First-principles data

At the LDA level, triclinic Cd2SnCaO4 in P1 (remark: doubtful: it includes the strain energy of another functional's geometry) shows an E_f of -1.8 eV per atom.

According to r2SCAN+rVV10, monoclinic UPa2K2Te6 in C2/m has a hull distance of 39 meV/atom, a crystal binding energy relative to isolated atoms of 4.46 eV per atom, a theoretical density of 6.08 g/cm^3 and an E_form (SOC) of -1.125 eV per atom.

According to PBEsol+SOC, tetragonal Al2Pd5Lu in I4/mmm (on the lattice of NpPd5Al2) has a density of states N(E) averaged over approximately E_F ± 0.2 eV of 0.274 states/eV per atom.

At the r2SCAN+U level, orthorhombic Fe4O21As3 in Cmm2 shows an E_f of -1.0 eV per atom.

At the r2SCAN level, hexagonal VSc2B6 in P6/mmm shows a rigidity modulus of 228 GPa, an elastic modulus of 503 GPa, a Poisson's ratio σ of 0.10, a theoretical density of 4.11 g/cm^3, a bulk modulus (K) of 208 GPa and a universal elastic anisotropy index of 0.17.

At the r2SCAN+rVV10 level, I4/mmm ZrAl3(001) on Pm-3m SrTiO3(100) (remark: this method failed a lab check: work of separation) shows an interfacial work of separation of 2.44 J/m2.

At the HSE06 level, a neutral N interstitial in Pt5TlP in P4/mmm (28-atom cell) shows a density of states N(E) averaged over approximately E_F ± 0.4 eV of 0.231 states/eV per atom.

At the r2SCAN+rVV10 level, CeTe2 in P4/nmm shows an average QTAIM charge of Ce of 1.67 e and an average QTAIM charge of Te of -0.83 e.

According to r2SCAN, cubic Pb3Pu in Pm-3m has a magnetic moment of 0.0 Bohr magnetons per atom.

At the r2SCAN with HSE06 band edges level, a boron-for-oxygen substitution in monoclinic zirconia (site 4e at 0.43 0.17 0.66) (remark: further charges may be stable) shows a (3+/+) defect level above the top of the valence band of 3.60 eV, a (3+/+) defect level below the bottom of the conduction band of 1.61 eV, a (+/0) defect level below the bottom of the conduction band of 0.90 eV, a (0/-) defect level above the top of the valence band of 4.34 eV, a (0/-) defect level below the bottom of the conduction band of 0.86 eV and a (-/3-) defect level above the top of the valence band of 4.57 eV.

According to r2SCAN, rhombohedral NpY3Li4Se8 in R-3m has a hull distance of 6 meV/atom, a crystal binding energy relative to isolated atoms of 4.61 eV per atom, a theoretical density of 5.12 g/cm^3 and an E_form (SOC) of -1.887 eV per atom.

According to r2SCAN, full-Heusler AlCrCo2 has a rigidity modulus of 116 GPa and an elastic modulus of 295 GPa.

At the r2SCAN+rVV10 level, amorphous Ga30In10Te60 (remark: a learned potential made the glass; its conductivities tend to be high) shows a Cahill-Watson-Pohl minimum thermal conductivity at room temperature of 0.29 W m⁻¹ K⁻¹, a Cahill–Pohl κ_min(T → ∞) of 0.30 W m⁻¹ K⁻¹, a longitudinal sound speed c_L of 2.59 km/s and a transverse speed of sound of 1.46 km/s.

According to r2SCAN with HSE06 band edges, interstitial lithium in rhombohedral scandium carbodiimide (Sc2(CN2)3) in R-3c (remark: further charges may be stable) has a number of unpaired electrons (q = +1) of 0.00 and a number of unpaired electrons (q = 0) of 1.

At the r2SCAN level, Sr2BN2F in Pnma shows an energy offset between the first and second valence bands of 0.06 eV.

At the PBE0 level, the silicon-carbon pair (Si(Ga)–C(O)) in beta-gallium oxide in C2/m shows a pairing energy for C(O) (q = 0) + Si(Ga) (q = +1) → (C(O)–Si(Ga)) (q = +1) (positive = bound) of -0.15 eV, a pairing energy for C(O) (q = -1) + Si(Ga) (q = +1) → (C(O)–Si(Ga)) (q = 0) (positive = bound) of 0.52 eV and a pairing energy for C(O) (q = -2) + Si(Ga) (q = +1) → (C(O)–Si(Ga)) (q = -1) (positive = bound) of 0.90 eV.